Computed values

Al$_{0.55}$Sc$_{0.35}$Si$_{0.1}$O$_{1.55}$ glass | r2SCAN+rVV10 (remark: a learned potential made the glass; this method failed its lab check; its conductivities tend to be low) | harmonic (Allen-Feldman) thermal conductivity at 600 K 1.50 W/(m K)